DFT results

| formula | space group | method | density [g/cm³] |
|---|---|---|---|
| Ni3Au4 | I4/mmm | DFT (r2SCAN) | 15.7 |